Within r²SCAN+rVV10, C6H12Cl4Hg2N4 (Fddd) is found to have a quadrupole coupling size (Cl) of 36.7 MHz and a highest NQR line (Cl) of 18.4 MHz.

Al4P3As (Amm2) (-3% biaxial strain in the (010) plane) was studied in r²SCAN, where its longest distance from Al to its first shell of neighbours equals 2.416 Å and its strain normal to the (010) plane equals 2.030 %.

Within r²SCAN + spin-orbit coupling, holes in Sr2NdTaO6 (P21/c) (remark: The holes are so heavy that they may hop rather than move in bands, which the calculation assumes) is found to have a highest power factor over relaxation time (300 K) of 15 ×10¹⁰ W/(m K² s), a highest power factor over relaxation time (600 K) of 18 ×10¹⁰ W/(m K² s) and a highest power factor over relaxation time (900 K) of 19 ×10¹⁰ W/(m K² s).

Within r²SCAN, Zn2Ge3O8(100) surface (C2/m) (Zn termination above 4 O) is found to have a tensile surface stress averaged over directions of -2.3 N/m.

Sr8Ag (I4/mmm) was studied in PBEsol, where its density of states within about 0.2 eV of the Fermi level equals 1.019 states/eV per atom.

PSF3 (Pmn2_1) (at 8 GPa) was studied in vdW-DF-cx, where its hole mass (harmonic mean over directions) equals 1.387 m_e.

Within r²SCAN, intermetallic ZnGa8 (I4/mmm) is found to have a reflectance (450 nm) of 94 %, a reflectance (550 nm) of 93 %, a reflectance (633 nm) of 93 % and a reflectance (650 nm) of 93 %.

Within r²SCAN with HSE06 band edges, N on O's site in NaBa3TaO6 (R-3c) (in the growth that favours it most) (remark: further charges may be stable) is found to have a formation energy with Fermi level at valence band top (charge +1) of 0.33 eV, a formation energy with Fermi level at valence band top (charge 0) of 1.87 eV and a formation energy with Fermi level at valence band top (charge -1) of 4.03 eV.

Within r²SCAN, intermetallic Ca2IrSn2 (C2/m) is found to have a shear modulus of 28.6 GPa, a Young's modulus of 74.2 GPa, a Poisson ratio of 0.30, a density of 6.66 g/cm³, a hydrostatic bulk modulus of 61.0 GPa and a universal anisotropy index of 0.14.

Sc3Pd4Ga (P4/mmm) was studied in r²SCAN, where its unscreened plasma energy of free electrons equals 5.27 eV, its least unscreened plasma energy over polarisations equals 5.03 eV, its lowest plasmon equals 12.19 eV, its plasmonic quality −ε1/ε2 at 633 nm equals 0.78, its sunlight absorbed by an opaque piece equals 38 % and its daylight through a 10 nm film equals 54 %.

Within PBEsol, NbMoB2 (niobium molybdenum boride) (Amm2) is found to have a volume of 10.7 Å³/atom.

W_Sr in Sr3WN4 (strontium tungsten nitride) (Pmn2_1) (4b position, fractional coordinates 0.24, 0.33, 0.5, optimal growth conditions for forming the defect) was studied in r²SCAN with HSE06 band edges, where its formation energy with Fermi level in mid gap equals 4.63 eV.

Within r²SCAN, La3Rh2Ga3 (P-62m) is found to have a unscreened plasma energy of free electrons of 3.44 eV, a least unscreened plasma energy over polarisations of 2.78 eV, a lowest plasmon of 6.13 eV, a plasmonic quality −ε1/ε2 at 633 nm of 0.36, a sunlight absorbed by an opaque piece of 39 % and a daylight through a 10 nm film of 29 %.

Within r²SCAN with HSE06 band edges, N_O in beta-Li3PO4 (Pmn2_1) (4b (0.21, 0.69, 0.4)) is found to have an emission width at 300 K (electron capture at charge 0) of 0.89 eV.

W2O5 (P2/m) was studied in r²SCAN+U, where its elastic constant (C44) equals 58.9 GPa, its elastic constant (C55) equals 43.4 GPa, its elastic constant (C66) equals 60.1 GPa, its elastic constant (C15) equals 24.4 GPa, its elastic constant (C25) equals -3.6 GPa and its elastic constant (C35) equals -45.5 GPa.

Electron transport in ZnAgPO4 (P2_1/c) was studied in r²SCAN + spin-orbit coupling, where its highest power factor over relaxation time (300 K) equals 2.9 ×10¹⁰ W/(m K² s), its highest power factor over relaxation time (600 K) equals 8.0 ×10¹⁰ W/(m K² s) and its highest power factor over relaxation time (900 K) equals 14 ×10¹⁰ W/(m K² s).

Within r²SCAN with HSE06 band edges, H_i in Mg2PN3 (Cmc2_1) (in the growth limit that most favours this defect) is found to have a formation energy with Fermi level in mid gap of 2.29 eV.

Within PBEsol, MgCdO2 (magnesium cadmium oxide) (R3m) is found to have a lowest optical phonon at the zone centre (negative if imaginary) of 83.68 cm⁻¹.

Within r²SCAN, perovskite FeDyO3 is found to have a Neel temperature without 4f moments of 613 K, a mean field temperature without 4f moments of 834 K, a Curie Weiss temperature without 4f moments of -779 K, a magnon bandwidth of 96 meV and a fastest magnon speed of 33 km/s.

intermetallic LaCo2 (P6/mmm) was studied in r²SCAN, where its quadrupole coupling size (Co) equals 35.4 MHz and its highest NQR line (Co) equals 7.59 MHz.

Hf3CO2 (Immm) (-2% biaxial strain in the (001) plane) was studied in CHGNet 0.3.0 (machine-learned potential), where its lowest optical phonon at the zone centre (negative if imaginary) equals 45.33 cm⁻¹.

NaMgCoH6 (sodium magnesium cobalt hydride) (F-43m) was studied in r²SCAN, where its electron density of states mass equals 1.4 m_e, its effective density of conduction states at 300 K equals 4.2e+19 per cm³, its distance to the next conduction band equals 2.59 eV, its hole mass equals 17 m_e and its distance to the next valence band equals 0.00 eV.

amorphous Hf35Sr23Zr22Al20 oxide was studied in r²SCAN+rVV10 (remark: a learned potential made the glass), where its density equals 6.188 g/cm³, its Young's modulus equals 115.009 GPa, its mean coordination of the cations equals 6.040, its mean bond length equals 2.197 Å and its formation energy equals -3.549 eV/atom.

TiAlN2 (titanium aluminum nitride) (Pmmn) was studied in HSE06, where its calculated band gap equals 0.00 eV.

Within PBEsol, intermetallic ZnCd3Ta2Pd18 (I4mm) is found to have a density of states within about 0.4 eV of the Fermi level of 0.715 states/eV per atom.

Er3TlN (erbium thallium nitride) (Pm-3m) was studied in r²SCAN, where its energy of formation equals -1.14 eV/atom.

Within r²SCAN, Co2GaAl (P4/mmm) is found to have an absorption of a small sphere in water (400 to 700 nm) of 20 μm²/μm³ and an absorption of a small sphere in water (700 to 1350 nm) of 6.6 μm²/μm³.

Ca2PdPt (Fm-3m) was studied in OFR2, where its density of states within about 0.2 eV of the Fermi level equals 0.240 states/eV per atom.

Cs2NaTlF6 (cesium sodium thallium fluoride) (Fm-3m) was studied in r²SCAN, where its rms displacement along one axis at 298 K (Cs) equals 0.125 Å, its rms displacement along one axis at 298 K (Na) equals 0.115 Å, its rms displacement along one axis at 298 K (Tl) equals 0.094 Å and its rms displacement along one axis at 298 K (F) equals 0.142 Å.

Within r²SCAN+rVV10 with HSE06 band edges, the rhombohedral GaF3(11-20)/tetragonal MgF2(101) interface is found to have a valence offset (film less substrate) of -0.884 eV and a conduction offset (film less substrate) of -2.75 eV.

NaGeCl3 (R3c) ((0001) in-plane biaxial strain of +1.5%) was studied in PET-OMat-S (machine-learned potential), where its volume equals 32.4 Å³/atom.

intermetallic TiTaCo4Ag2 (P-4m2) was studied in PBEsol+DMFT, where its largest lasting moment of a d shell in the paramagnet equals 0.288 μB, its largest instantaneous moment of a d shell equals 1.625 μB and its mass enhancement of the quasiparticles equals 1.555.